Computed values

At the r²SCAN+rVV10 level, the (10-16) surface plane of W3MoS8 (tungsten molybdenum sulfide) in No. 187 (remark: may be polar) shows a surface energy of 1.41 J/m2. At the r²SCAN+rVV10 level, K3MnU2Se6 (potassium manganese uranium selenide) in No. 12 shows an energy above hull of 17 meV/atom, a cohesive energy of 4.36 eV/atom, a density of 5.45 g/cm³ and a formation energy with spin-orbit coupling of -1.483 eV/atom. According to PET-OMat-S (machine-learned potential), Mg4CdZnO6 (magnesium cadmium zinc oxide) in No. 164 (remark: without LO-TO splitting) has a highest zone-center phonon of 618 cm-1. According to PET-OMat-S (machine-learned potential), RuCo5Cu2 intermetallic in No. 187 has a volume of 11.6 Å³/atom. According to r²SCAN+rVV10, K7P3 (potassium phosphide) in No. 166 has a theoretical band gap of 0.27 eV. According to r2SCAN, RbKNaF4 in Cmc21 has a magnetic moment of 0.00 μB/atom. At the r2SCAN level, NaSrCd2F8 (sodium strontium cadmium fluoride) in No. 47 shows a magnetic moment of 0.08 μB/atom. According to HSE06 with spin–orbit coupling, hole carriers in LiN3·H2O in No. 193 has a Seebeck coefficient at 600 K (doping 1e+18 per cm³) of 678 μV/K, a Seebeck coefficient at 600 K (doping 1e+19 per cm³) of 480 μV/K, a Seebeck coefficient at 600 K (doping 1e+20 per cm³) of 284 μV/K and a Seebeck coefficient at 600 K (doping 1e+21 per cm³) of 113 μV/K. At the r2SCAN level, the (11-20) surface plane of PdTe (palladium telluride) in No. 160 (top layer Te, then Pd) shows a tensile surface stress averaged over directions of 0.9 N/m. At the HSE06 level, In3AsSSe2 in Pmn21 shows a theoretical smallest direct gap of 1.034 eV and a hole mass (harmonic mean over directions) of 1.127 m_e. According to r2SCAN, SrAu9Bi2 intermetallic in No. 166 has a reflectance (450 nm) of 51 %, a reflectance (550 nm) of 56 %, a reflectance (633 nm) of 56 % and a reflectance (650 nm) of 56 %. According to r2SCAN, ErNb2Fe9 intermetallic in No. 166 has a shear modulus of 89 GPa and a Young's modulus of 225 GPa. According to MS-B86bl, the (100) surface plane of Ti2NbVO8 (titanium niobium vanadium oxide) in No. 44 (9.8 Å film) (remark: doubtful: it includes the strain energy of another functional's geometry) has a surface energy of 0.68 J/m2. According to r2SCAN, kotoite-type Mn3(BO3)2 has a bulk modulus of 134 GPa. At the r2SCAN level, EuAl3AmO7 (europium aluminum americium oxide) in No. 35 shows a plasma frequency of 0.23 eV, a rms Fermi velocity of 0.16 ×10⁵ m/s, a resistivity times mean free path of 165 ×10⁻¹⁶ Ω m², a lowest plasma frequency of 0.09 eV, a highest plasma frequency of 0.33 eV and a resistivity times mean free path along best axis of 88.3 ×10⁻¹⁶ Ω m². At the r²SCAN+rVV10 level, TaOI2 in No. 12 shows a vibrational free energy (50 K) of 34 meV/atom, a vibrational free energy (100 K) of 29 meV/atom, a vibrational free energy (200 K) of 8 meV/atom, a vibrational free energy (298 K) of -25 meV/atom, a vibrational free energy (600 K) of -165 meV/atom and a vibrational free energy (1000 K) of -409 meV/atom. At the r2SCAN level, V2Rh2C (vanadium rhodium carbide) in No. 166 (remark: metallic, and in good metals electrons carry most of the heat) shows a bulk over shear modulus of 2.01, a longitudinal sound speed of 6.79 km/s, a transverse sound speed of 3.71 km/s, a mean sound speed of 4.14 km/s, a Debye temperature of 541 K and a minimum lattice thermal conductivity of 1.5 W/(m K). At the HSE06 level, MnGeF4 in No. 15 shows a sizes of the largest moments within atomic spheres (Mn) of 4.24 μB. At the r²SCAN+rVV10 level, Ba3Y3MgSe8 (barium yttrium magnesium selenide) in No. 166 shows a field gradient Vzz (Mg) of 0.09 ×10²¹ V/m², a field gradient's asymmetry (Mg) of 0.00, a quadrupole coupling size (Mg) of 0.455 MHz and a highest NQR line (Mg) of 0.136 MHz. According to r²SCAN+rVV10, RuS (ruthenium sulfide) in No. 129 has a plasma frequency of 3.66 eV, a rms Fermi velocity of 5.65 ×10⁵ m/s, a resistivity times mean free path of 21.1 ×10⁻¹⁶ Ω m², a lowest plasma frequency of 1.71 eV, a highest plasma frequency of 4.32 eV and a resistivity times mean free path along best axis of 15.2 ×10⁻¹⁶ Ω m². According to r2SCAN, Rh4IrIn5 in P4/mmm has a resistivity times mean free path along worst axis of 20.2 ×10⁻¹⁶ Ω m². At the r2SCAN level, ZrFe4Ga intermetallic in No. 216 shows a magnetic moment of 1.33 μB/atom. At the HSE06 level, zinc-blende AlN (+2.4% shear strain between [001] and [110]) shows a mean distance to the nearest neighbour of 1.881 Å, a shortest distance from N to its first shell of neighbours of 1.881 Å and a longest distance from N to its first shell of neighbours of 1.900 Å. According to r2SCAN, NpAm4O10 (neptunium americium oxide) in No. 139 has a theoretical band gap with spin-orbit coupling of 0.00 eV. According to r2SCAN, Zr3MoRh2 intermetallic in No. 123 has a mean Bader charge (Zr) of 1.41 e, a mean Bader charge (Mo) of -1.17 e and a mean Bader charge (Rh) of -1.53 e. At the r²SCAN+rVV10 level, Rb4Y3UTe8 in R-3m shows a theoretical band gap of 0.40 eV. At the r2SCAN level, Ta3Fe2Ru intermetallic in No. 123 shows an interband ε2 (0.5 eV) of 56, an interband ε2 (0.75 eV) of 34, an interband ε2 (1 eV) of 36, an interband ε2 (1.25 eV) of 33, an interband ε2 (1.5 eV) of 28 and an interband ε2 (2 eV) of 26. According to r²SCAN with spin–orbit coupling, hole carriers in AgAsO3 in No. 148 (remark: The undoped crystal's own electrons and holes change the coefficient by 10 μV/K or more up to 10¹⁹ per cm³ at 900 K, and the second set's often at heavier doping and lower temperature too. Those values hang on the gap, and on giving electrons and holes the same relaxation time. r2SCAN usually makes a gap too narrow. HSE06 gives these bands a gap of 2.17 eV) has a Seebeck coefficient at 300 K (doping 1e+18 per cm³) of 737 μV/K, a Seebeck coefficient at 300 K (doping 1e+19 per cm³) of 539 μV/K, a Seebeck coefficient at 300 K (doping 1e+20 per cm³) of 341 μV/K and a Seebeck coefficient at 300 K (doping 1e+21 per cm³) of 151 μV/K. At the r²SCAN with spin–orbit coupling level, n-type carriers in Sc2Te3 (scandium telluride) in No. 70 (remark: The undoped crystal's own electrons and holes change the coefficient by 10 μV/K or more up to 10²⁰ per cm³ at 300 K, up to 10²⁰ at 600 K and up to 10²⁰ at 900 K, and the second set's often at heavier doping and lower temperature too. Those values hang on the overlap, and on giving electrons and holes the same relaxation time. r2SCAN can close a real gap. HSE06 gives these bands a gap of 0.26 eV) shows a Seebeck coefficient at 300 K (doping 1e+18 per cm³) of -22 μV/K, a Seebeck coefficient at 300 K (doping 1e+19 per cm³) of -59 μV/K, a Seebeck coefficient at 300 K (doping 1e+20 per cm³) of -119 μV/K and a Seebeck coefficient at 300 K (doping 1e+21 per cm³) of -33 μV/K. At the r2SCAN level, TiW7 in Im-3m (at 600 K) shows a cubic forces at classical thermal displacements percent of harmonic of 10 and a four phonon percent of heat carrying phonons scattering of 10. According to r2SCAN, MgAu5Zn intermetallic in No. 123 has an interband ε2 (0.5 eV) of 72, an interband ε2 (0.75 eV) of 38, an interband ε2 (1 eV) of 28, an interband ε2 (1.25 eV) of 19, an interband ε2 (1.5 eV) of 12 and an interband ε2 (2 eV) of 6.6. At the r2SCAN level, NaBC in No. 64 shows a magnetic moment of 0.00 μB/atom.